First-principles data

| Compound | Symmetry | Method | Result |
|---|---|---|---|
| Na2Ba3Pd | Cmmm | r²SCAN | average volume per atom 48 Å3/atom |
| K2FeIrO6 | Fm-3m, #225 | r2SCAN+U | main component V_zz of the EFG tensor at K -0.05 ×10²¹ V/m²; potassium electric field gradient (EFG) asymmetry parameter 0.00; size of the K NMR quadrupolar coupling C_Q 0.078 MHz; highest K NQR frequency 0.039 MHz; main component V_zz of the EFG tensor at Fe 0.37 ×10²¹ V/m²; iron electric field gradient (EFG) asymmetry parameter 0.00 |
| Sr3Cu3(PO4)4 | P2_1/c, #14 | r²SCAN | net magnetic moment μ 0.0 μB per atom |
| PdAsTe | P213 | r²SCAN | NN Pd–As separation 2.57 Å; NN As–Te separation 2.66 Å |
| Ba2IrBiN | P4/mmm, #123 | r2SCAN+rVV10 | mean Ba Bader volume 26.8 Å3; mean Ir Bader volume 28.6 Å3; mean Bi Bader volume 43.4 Å3; mean N Bader volume 13.5 Å3 |
| NpB6 | Pm-3m, #221 | r²SCAN | formation enthalpy -0.5 eV per atom |
| RbNdTe2 | R-3m, #166 | HSE06 | ratio of a-axis electrical conductivity to relaxation time at 900 K without doping 0.00010 ×10¹⁸ per Ω m s; ratio of c-axis electrical conductivity to relaxation time at 900 K without doping 3.2e-05 ×10¹⁸ per Ω m s |
| Cs3Fe2F9 | P6_3/mmc, #194 | r2SCAN+U | E_hull 0.0 meV per atom; calculated density 4.41 g/cc |